hybrid DFT (HSE06) predicts that tetragonal CdSnAs2(110) with a zinc-blende AlSb(110) overlayer (remark: not checked against measurements) has a VBO (AlSb − CdSnAs2) of 0.20 eV and a CBO (AlSb − CdSnAs2) of 1.56 eV.
r2SCAN+rVV10 with HSE06 band edges predicts that hexagonal ZnO(11-20) with an olivine-type Ca2GeO4(010) overlayer, lattice match 2 has a VBO (Ca2GeO4 − ZnO) of -1.13 eV and a CBO (Ca2GeO4 − ZnO) of 1.80 eV.